Simulation summary

compound	space group	case	theory	result
Mo3Ru	Pm-3n	-	HSE12s	electronic density of states near the Fermi level (within about 0.4 eV) 0.843 states/eV per atom
Ti5Si3	P63/mcm, No. 193	spin-orbit: if heavy	r²SCAN	ω_log 24.0 meV; r2SCAN λ⟨ω²⟩ with spin-orbit correction where applied 199 meV²